Calculated properties

## Sr4Al2Ge2AsP (Pm)
AM05 results
remark: doubtful: it includes the strain energy of another functional's geometry
alloy formation enthalpy from the P21/m parent compounds Sr2AlGeP and Sr2AlGeAs: 0.486 meV atom⁻¹